Simulation summary

Formula  Space group  Method  Elastic constant (C11) [GPa]  Elastic constant (C12) [GPa]  Elastic constant (C13) [GPa]  Elastic constant (C33) [GPa]  Elastic constant (C44) [GPa]  Elastic constant (C66) [GPa]
NbRh6Sn  P4/mmm  r2SCAN  371  183  184  353  145  161